Calculated properties

cotunnite (PbCl2) (Pnma) by GGA-PBEsol → unit cell volume (12 atoms) 306.6 Å³